Calculated properties

Q: What does DFT (r2SCAN) give for AuSnIn2 (Pm)?
A: The theoretical band-gap energy is 0.00 eV.

Q: What does r2SCAN0 give for CsGdCdSe3 (Cmcm) (geometry from r2SCAN plus rVV10 nonlocal correlation)?
A: The theoretical band-gap energy is 4.08 eV.
Experimentally, it has a band gap of 2.54 eV (single crystal, (001) face).